Calculated properties

compound & symmetry & theory & result \\
\hline
Sn2Cd3SeTe4 & R-3m & r2SCAN+rVV10 & unit cell volume (hexagonal axes) 843.7 Å³; number of formula units Z 3 \\
trigonal HfZrTiSe$_{6}$ & P312 & rev-vdW-DF2 & unit cell volume (9 atoms) 214.5 Å³ \\
TiNi4Au & F-43m & DFT-LDA & unit cell volume (24 atoms) 281.9 Å³ \\
monoclinic Ga$_{2}$Sn$_{2}$O$_{5}$ & C2 & r2SCAN+rVV10 & unit cell volume (18 atoms) 268.2 Å³; volume per atom 14.90 Å³ \\